Calculated properties

According to r2SCAN with HSE06 band edges, Mg$_\text{Y}$ in monoclinic BiY$_{3}$O$_{3}$ [C2/m] (most favourable growth environment for this defect, position 4i, (x, y, z) = (0.13, 0, 0.9)) (remark: further charges may be stable) has a formation energy with Fermi level at valence band top (charge -1) of 0.49 eV.